Computed values

When rhombohedral Cu₂FeAlO₄ in R3̄m, no. 166 is calculated with r2SCANh, the largest atomic moment is 3.97 μB and the magnetisation is 0.69 T. We ran r2SCAN+U on CuSbBO5 in C2/c and found that its electrons per atom (filled shells, Cu 3d) is 9.2, its band centre from the valence band top (filled shells, Cu 3d) is -3.01 eV, its electrons per atom (filled shells, Sb 5s) is 0.7, its band centre from the valence band top (filled shells, Sb 5s) is -8.79 eV, its electrons per atom (filled shells, Sb 5p) is 1.1 and its band centre from the valence band top (filled shells, Sb 5p) is -5.46 eV. We ran r2SCAN on tetragonal MgRhPt₆ in P4/mmm, no. 123 and found that its volume is 15 Å³ per atom. When P4/nmm LaOCl(001) on Pm-3m SrTiO3(100) is calculated with r2SCAN+rVV10 with HSE06 band edges, the valence offset (film less substrate) is -1.51 eV and the conduction offset (film less substrate) is 0.757 eV. We ran r2SCAN on monoclinic Sb₂S₅ in C2/c, no. 15 (remark: doubtful) and found that its hole mass (harmonic mean over directions) is 0.805 m_e. When orthorhombic Dy₃Co₆Sn₅ in Immm, no. 71 is calculated with r2SCAN, the shear modulus is 56.3 GPa, the Young's modulus is 143 GPa, the Poisson ratio is 0.27, the density is 9.21 g/cm³, the hydrostatic bulk modulus is 102 GPa and the universal anisotropy index is 0.23. When tetragonal Zn₂SeS in P4̄m2, no. 115 is calculated with r2SCAN, the static permittivity is 9. When cubic SrZrO₃(110) on monoclinic Cu₂SiS₃(010) is calculated with r2SCAN+rVV10 with HSE06 band edges, the valence offset (film less substrate) is -2.51 eV and the conduction offset (film less substrate) is -0.17 eV. When Mg2CuAlSe4 in I-42m is calculated with r2SCAN, the elastic Debye temperature is 275.9 K. We ran r2SCAN on orthorhombic Ca₃Pd₃Cu in Cmcm, no. 63 and found that its volume is 21 Å³ per atom. We ran r2SCAN+rVV10 on K2PdAs2Se6 in P-3 and found that its energy above hull is 23 meV/atom, its cohesive energy is 3.19 eV/atom and its density is 4.57 g/cm³. When monoclinic Cr(SeO₃)₂ in P2₁/c, no. 14 is calculated with r2SCAN+U, the net moment is 0.2 μB per atom. When tetragonal Sr₂LaPd₂ in P4/mbm, no. 127 is calculated with r2SCAN, the interband ε2 (3 eV) is 11 and the interband ε2 (5 eV) is 4.4. We ran PET-OMat-S (machine-learned potential) on Zr2TiGe6 in C222 and found that its volume is 18 Å³ per atom. We ran r2SCAN on ErNiSi3 in Cmmm and found that its vibrational free energy (50 K) is 46 meV/atom, its vibrational free energy (100 K) is 43 meV/atom, its vibrational free energy (200 K) is 31 meV/atom, its vibrational free energy (298 K) is 8 meV/atom, its vibrational free energy (600 K) is -100 meV/atom and its vibrational free energy (1000 K) is -302 meV/atom. When the a-Hf₀.₉La₀.₁O₁.₆₇N₀.₁₉/GaN insulator-semiconductor interface is calculated with r2SCAN with hybrid band edges (remark: a learned potential made the glass; this method failed a lab check: barrier for electrons), the electron barrier is 1.559 eV. We ran r2SCAN on orthorhombic ScCuZn in Amm2, no. 38 and found that its permittivity at 633 nm (ε1) is -7.7 and its permittivity at 633 nm (ε2) is 14. We ran BLYP on C54 TiSi2 in Fddd (+2.25% shear strain between [100] and [001]) and found that its density of states within about 0.2 eV of the Fermi level is 0.394 states/eV per atom, its energy relative to the unstrained cell is 2.245 meV/atom and its shear stress is 2.087 GPa. We ran r2SCAN on Ba4Au3Ga in Pmm2 and found that its colour CIELAB (L*) is 74, its colour CIELAB (a*) is 0.00, its colour CIELAB (b*) is 16 and its colour CIELAB (C*) is 16. When triclinic MnSb₂F₁₂ in P1̄, no. 2 is calculated with r2SCAN+rVV10 (remark: the magnetic order is undecided), the largest atomic moment is 4.25 μB, the magnetisation is 0.29 T and the lead of parallel spins over the best other order is -1 meV per magnetic atom. When trigonal RbCaUBr₆ in P3̄1c, no. 163 is calculated with r2SCAN+U, the electrons per atom (filled shells, Rb 4p) is 6.0, the band centre from the valence band top (filled shells, Rb 4p) is -11.28 eV, the electrons per atom (filled shells, U 6d) is 1.7, the electrons per atom (filled shells, U 5f) is 3.2, the band centre from the valence band top (filled shells, U 5f) is -0.08 eV and the electrons per atom (filled shells, Br 4p) is 5.5. We ran r2SCAN+rVV10 on Rb2Ba3US6 in C2/m and found that its nearest neighbours (U–S) is 2.74 Å, its nearest neighbours (Ba–S) is 3.06 Å and its nearest neighbours (Rb–S) is 3.26 Å. We ran an optimally tuned hybrid (PBE-based) on thortveitite-type Ca₂As₂O₇ and found that its tuned share of exact exchange at short range is 31.7 % and its spread of the Wannier function that it's tuned on is 1.57 Å². We ran Boltzmann equation in r2SCAN on Na2Bi4O7 in C2/c and found that its share of the lattice thermal conductivity that is tunnelling between modes at 300 K by the Boltzmann equation in r2SCAN is 25.82 %, its ratio of the best direction's lattice thermal conductivity to the worst's at 300 K by the Boltzmann equation in r2SCAN is 1.86, its lattice thermal conductivity in its worst direction at 300 K by the Boltzmann equation in r2SCAN is 0.82 W/(m K), its mean width of the phonons, as a share of their frequency, at 300 K by the Boltzmann equation in r2SCAN is 4.75 % and its mean lattice thermal conductivity in r2SCAN at 300 K is 1.16 W/(m K).